First-principles data

DFT (PBEsol) run on CaCuOS (P4/nmm) finished: cell volume V (Z = 2) = 140.6 Å³, volume per atom = 17.58 Å³
HSE06 hybrid DFT run on In3Ag5 (Amm2) finished: cell volume V (16 atoms) = 313.0 Å³
PET-OMAD-S (machine-learned potential) run on Na3Ir3Se5S (Cm) finished: cell volume V (24 atoms) = 472.1 Å³
DFT (PBE) run on TmIr2 (Fd-3m) finished: cell volume V (24 atoms) = 427.0 Å³, volume per atom = 17.79 Å³